First-principles data

Task: estimate the HSE06 result for V2Ta3CN4 [P3m1] (remark: doubtful: it includes the strain energy of another functional's geometry).
Answer: energy of formation -1.03 eV/atom

Task: estimate the r2SCAN result for the (11-22) AlSrGe surface [P-6m2].
Answer: work function 3.51 eV

Q: What does r2SCAN give for V2FeS4 [C2/m]?
A: The log moment slope with log volume is 0.50 and the hydrostatic bulk modulus is 79.6 GPa.

Task: estimate the r2SCAN result for Zr3Zn2Ga [Cmmm].
Answer: unscreened plasma energy of free electrons 3.40 eV, least unscreened plasma energy over polarisations 2.99 eV, lowest plasmon 15.51 eV, sunlight absorbed by an opaque piece 44 %, daylight through a 10 nm film 26 % and width of hyperbolic range 0.00 eV

Task: estimate the r2SCAN+rVV10 result for orthorhombic Sb2Se3(100) covered by orthorhombic Cu2GeTe3(010).
Answer: shortest distance across 2.51 Å and interface dipole 0.13 eV

Task: estimate the r2SCAN+rVV10 result for Pd2NiBa6 [C2/m].
Answer: electrons per atom (filled shells, Ba 5p) 6.0, band centre from the Fermi level (filled shells, Ba 5p) -14.23 eV, electrons per atom (filled shells, Ni 3d) 9.2, band centre from the Fermi level (filled shells, Ni 3d) -1.39 eV, electrons per atom (filled shells, Pd 4d) 9.7 and band centre from the Fermi level (filled shells, Pd 4d) -3.01 eV

Task: estimate the r2SCAN result for Al2MnH5 [I4mm].
Answer: nearest neighbours (Mn–H) 1.53 Å and nearest neighbours (Al–H) 2.08 Å

Q: What does r2SCAN+rVV10 give for BaCu2Se2 [Pnma]?
A: The shear modulus is 33 GPa and the Young's modulus is 85 GPa.

Task: estimate the r2SCAN result for Ir5NiMg2B2 [P4/mbm].
Answer: shear modulus 108 GPa and Young's modulus 282 GPa

Task: estimate the PBEsol result for AgIrHfSc [F-43m].
Answer: elastic constant C44 57.58 GPa, Drude plasma energy (mean over directions) 4.449 eV, resistivity times mean free path, ρλ (mean over directions) 10.64 10⁻¹⁶ Ω m², Poisson's ratio (Hill average) 0.380, longitudinal speed of sound in a polycrystal 4.137 km/s and transverse speed of sound in a polycrystal 1.819 km/s

Task: estimate the r2SCAN result for Ti4MoBi [C2/m].
Answer: shear modulus 64.8 GPa, Young's modulus 167 GPa, Poisson ratio 0.29, density 7.74 g/cm³, hydrostatic bulk modulus 129 GPa and universal anisotropy index 0.43

Q: What does r2SCAN with HSE06 band edges give for a substitutional Eu impurity at the Hg site in Hg2CuBS4 [I-4] (2c site at fractional coordinates (0, 0.5, 0.25), growth optimized for forming this defect) (remark: further charges may be stable)?
A: The formation energy with Fermi level in mid gap is 0.72 eV.